r2SCAN+U predicts that Mg30CoSnO32 [P4/mmm, No. 123] has a cobalt electric field gradient (V_zz) of -9.71 ×10²¹ V/m², a η of the EFG at Co of 0.98, a size of the Co NMR quadrupolar coupling C_Q of 98.6 MHz, a highest NQR transition frequency for Co of 18.9 MHz, a tin electric field gradient (V_zz) of 0.14 ×10²¹ V/m² and a η of the EFG at Sn of 0.17.

r²SCAN gives NiGaV3Se8 [R3m, No. 160] a nickel electric field gradient (V_zz) of 0.80 ×10²¹ V/m², a η of the EFG at Ni of 0.00, a size of the Ni NMR quadrupolar coupling C_Q of 3.12 MHz, a highest NQR transition frequency for Ni of 1.56 MHz, a gallium electric field gradient (V_zz) of 0.33 ×10²¹ V/m² and a η of the EFG at Ga of 0.00.